DFT results

Formula; Symmetry; System; Functional; Remark; Specific surface energy [J m-2]
alpha-cristobalite beryllium fluoride(001) slab; P4_12_12; thickness t = 8.3 Å; TPSS; doubtful: it includes the strain energy of another functional's geometry; 0.7